Computed values

- NpO2(IO3) (Pna2_1, no. 33): r²SCAN unit-cell volume (Z = 4) 468.2 Å³
- LuTaO4 (P2_1, no. 4): r²SCAN volume of the unit cell 139.6 Å³, number of atoms in the cell 12
- Ba2FeReO6 (I4/mmm, no. 139): r²SCAN+U unit cell volume 268.2 Å³, number of formula units Z 2, volume per atom 13.41 Å³
- AgCuAl (P3m1): MACE-MPA-0 (machine-learned potential) unit cell volume 45.65 Å³, number of formula units Z 1
- Y2RuPdC (P4/mmm): r²SCAN unit cell volume (Z = 1) 93.55 Å³
- SrSiF6 (Fm-3m, no. 225): DFT-LDA volume of the unit cell (Z = 4) 529.6 Å³
- SiSSe (P3m1): optB88-vdW conventional cell volume (Z = 1) 61.09 Å³, volume per atom 20.36 Å³
- SnSi4O9 (C2, no. 5): r²SCAN+rVV10 unit cell volume (Z = 2) 309.4 Å³, volume per atom 11.05 Å³
- Ba2Mn2Bi2O (P6_3/mmc, no. 194): r²SCAN cell volume V 404.6 Å³, number of formula units Z 2
- zabuyelite (Li2CO3): r²SCAN+rVV10 volume of the unit cell 227.0 Å³, number of atoms in the cell 24
- NaAlSi2O6 (P43212): r²SCAN volume of the unit cell 528.8 Å³, number of formula units Z 4
- Ge3SSe2 (Immm, no. 71): GGA-PBEsol volume of the conventional unit cell 248.3 Å³, number of atoms in the cell 12
- GeSb2Te4 (R3m, no. 160): r²SCAN+rVV10 unit cell volume (hexagonal axes) 661.8 Å³, number of atoms in the cell 21
- In6P3AsSb2 (P3m1, no. 156): GGA-PBEsol unit-cell volume 345.3 Å³, number of formula units Z 1
- Ba5Ta4O15 (P-3m1): r²SCAN50 volume of the conventional unit cell (24 atoms) 336.2 Å³
- Sr2Zr7O16 (P-1): r²SCAN volume of the unit cell (25 atoms) 315.5 Å³
- Ba2ZrReO6 (P-6m2, no. 187): r²SCAN unit cell volume 296.2 Å³, number of formula units Z 2
- C6H4BrN3 (Fdd2, no. 43): r²SCAN+D3(BJ) cell volume V (Z = 16) 2677 Å³
- cubic CaTiO3 (Pm-3m, no. 221): SevenNet-l3i5 (machine-learned potential) unit cell volume 58.78 Å³, number of formula units Z 1
- Mg2Mn2S3Se (C2/m, no. 12): SevenNet-0 (machine-learned potential) unit-cell volume 290.8 Å³, number of atoms in the cell 16
- Ti2Pb3C3Sn2 (P3m1): PET-OMat-S (machine-learned potential) unit cell volume 212.4 Å³, number of formula units Z 1
- zinc-blende CdTe (F-43m, no. 216): MACE-MPA-0 (machine-learned potential) conventional cell volume (Z = 4) 294.6 Å³
- Ag3Al5 (Cmm2, no. 35): GGA-PBEsol unit-cell volume 260.2 Å³, number of formula units Z 2, volume per atom 16.26 Å³
- Ti10In3Sb3 (P-62m, no. 189): r²SCAN unit-cell volume (Z = 1) 302.2 Å³